First-principles data

r2SCAN run on rock-salt gadolinium arsenide finished: E_form = -1.75 eV/atom [experimental value: formation enthalpy -74.4 kcal/mol, or -1.61 eV/atom (NaCl structure)]
PBEsol run on trigonal In3Pt2 in No. 164 finished: room-temperature resistivity = 9.9 μΩ cm